First-principles data

We ran Meep, on r²SCAN with the gap of HSE06 on Al3GaN4 (#6) and found that its efficiency of a flat lens's zone at 365 nm is 66.5 %.